{"compound": "orthorhombic Ba3Pt2Zn2", "space_group": "Immm", "method": "r2SCAN", "unscreened plasma energy of free electrons [eV]": 3.07, "least unscreened plasma energy over polarisations [eV]": 2.47, "lowest plasmon [eV]": 6.41, "plasmonic quality −ε1/ε2 at 633 nm": 0.16, "sunlight absorbed by an opaque piece [%]": 47, "daylight through a 10 nm film [%]": 35}
{"compound": "rhombohedral La2Ga2Se", "space_group": "R-3m", "method": "r²SCAN+rVV10", "shear modulus [GPa]": 50.7, "Young's modulus [GPa]": 123, "Poisson ratio": 0.21, "density [g/cm³]": 6.44, "hydrostatic bulk modulus [GPa]": 70.4, "universal anisotropy index": 0.86}
{"compound": "AmPO4", "space_group": "P21/c", "method": "r2SCAN", "mean electron effective mass [electron masses]": 20.00}
{"compound": "hexagonal Th2NbB6C3", "space_group": "P6/mmm", "method": "r2SCAN", "unscreened plasma energy of free electrons [eV]": 3.16, "least unscreened plasma energy over polarisations [eV]": 2.90, "lowest plasmon [eV]": 17.40, "sunlight absorbed by an opaque piece [%]": 48, "daylight through a 10 nm film [%]": 33, "width of hyperbolic range [eV]": 0.00}
{"compound": "orthorhombic PdGa3", "space_group": "Pnma", "method": "r2SCAN", "colour CIELAB (L*)": 86, "colour CIELAB (a*)": -1, "colour CIELAB (b*)": 2, "colour CIELAB (C*)": 3}
{"compound": "cubic NbCo7", "space_group": "Fm-3m", "method": "PBEsol+DMFT", "largest lasting moment of a d shell in the paramagnet [μB]": 0.657, "largest instantaneous moment of a d shell [μB]": 1.728}
{"compound": "HfTi2CuN", "space_group": "P4/mmm", "method": "r2SCAN", "elastic constant (C11) [GPa]": 330, "elastic constant (C12) [GPa]": 113, "elastic constant (C44) [GPa]": 81.7, "elastic constant (C66) [GPa]": 78.8}
{"compound": "CsLiSnBr4Cl2", "space_group": "C2", "method": "HSE06", "theoretical smallest direct gap [eV]": 3.420}
{"compound": "trigonal Cr6C2N", "space_group": "P-31m", "system": "(0001)-oriented surface, top layer N, then 2 Cr and, on the other side, top layer 2 Cr, then Cr", "method": "r2SCAN", "mean surface energy [J/m²]": 2.42, "mean tensile surface stress averaged over directions [N/m]": -1.6}
{"compound": "orthorhombic Ni4Pd2Pt", "space_group": "Cmmm", "method": "r2SCAN", "formation energy [eV per atom]": 0.02}
{"compound": "rhombohedral La2Mg16Bi", "space_group": "R3m", "method": "r2SCAN", "states at the Fermi level [per eV per atom]": 0.41}
{"compound": "orthorhombic BaCaZn", "space_group": "Cmcm", "method": "r²SCAN+rVV10", "layer spacing in the crystal [Å]": 11.61, "shortest contact between layers [Å]": 4.56}
{"compound": "orthorhombic TiCoSn", "space_group": "Pnma", "system": "recoil-free γ-ray resonance absorption by tin-119", "method": "r2SCAN", "isomer shift against CaSnO3 or SnO2 (Sn) [mm/s]": 1.57, "quadrupole splitting (Sn) [mm/s]": -0.63, "field gradient Vzz (Sn) [×10²¹ V/m²]": 7.60, "field gradient's asymmetry (Sn)": 0.12}
{"compound": "tetragonal YAu2Ge2", "space_group": "I4/mmm", "method": "r2SCAN", "colour CIELAB (L*)": 77, "colour CIELAB (a*)": -1, "colour CIELAB (b*)": -1, "colour CIELAB (C*)": 2}
{"compound": "Mo3Re2C", "space_group": "P4132", "system": "(211) surface", "method": "r2SCAN", "surface energy [J/m²]": 2.96}
{"compound": "cubic Ni2ZnGe", "space_group": "Fm-3m", "system": "(111)-oriented surface, top layer half a layer of Zn, then Ni", "method": "r2SCAN", "tensile surface stress averaged over directions [N/m]": 2.1}
{"compound": "tetragonal Sr4Bi2O", "space_group": "I4mm", "method": "r2SCAN", "remark": "without LO-TO splitting", "highest zone-center phonon frequency [cm⁻¹]": 275}
{"compound": "cubic NiPdGaAl", "space_group": "F-43m", "method": "r2SCAN", "electrons per atom (filled shells, Ni 3d)": 9.0, "band centre from the Fermi level (filled shells, Ni 3d) [eV]": -2.00, "electrons per atom (filled shells, Pd 4d)": 9.3, "band centre from the Fermi level (filled shells, Pd 4d) [eV]": -4.33, "electrons per atom (filled shells, Ga 4s)": 1.0, "band centre from the Fermi level (filled shells, Ga 4s) [eV]": -8.00}
{"compound": "orthorhombic barium metatantalate (BaTa2O6)", "space_group": "Pbam", "method": "HSE06", "lattice constant a [Å]": 6.077, "lattice constant b [Å]": 10.51, "lattice constant c [Å]": 3.908, "density [g/cm³]": 7.924, "mean distance to the nearest neighbour [Å]": 2.011, "mean distance from Ba to its 10 nearest neighbours [Å]": 2.865, "observed": "BaTa2O6 (hexagonal, P6/mmm): density 7.65 g/cm³ (experimental density)"}
{"compound": "orthorhombic MgIr2Sn2", "space_group": "Pmmn", "system": "neutral vacant Ir site (8-fold site), 30-atom simulation cell, with respect to the elemental phases", "method": "r2SCAN", "formation energy [eV]": 0.99}
{"compound": "monoclinic NaPm(SO4)2", "space_group": "P21/m", "method": "r2SCAN", "formation energy [eV per atom]": -2.23}
{"compound": "hexagonal Zr2V3Ru", "space_group": "P63/mmc", "method": "r2SCAN", "plasma frequency [eV]": 2.80, "rms Fermi velocity [×10⁵ m/s]": 2.60, "resistivity times mean free path [×10⁻¹⁶ Ω m²]": 17.9, "lowest plasma frequency [eV]": 2.67, "highest plasma frequency [eV]": 2.86, "resistivity times mean free path along best axis [×10⁻¹⁶ Ω m²]": 17.0}
{"compound": "NbPt7", "space_group": "C2/m", "method": "r2SCAN", "elastic constant (C11) [GPa]": 366, "elastic constant (C12) [GPa]": 234, "elastic constant (C13) [GPa]": 195, "elastic constant (C22) [GPa]": 362, "elastic constant (C23) [GPa]": 225, "elastic constant (C33) [GPa]": 390}
{"compound": "rhombohedral LiN2", "space_group": "R-3m", "system": "spin-orbit: if heavy", "method": "anisotropic Eliashberg theory in r²SCAN", "superconducting temperature by anisotropic Eliashberg theory in r2SCAN, with any correction for spin-orbit coupling [K]": 5.9}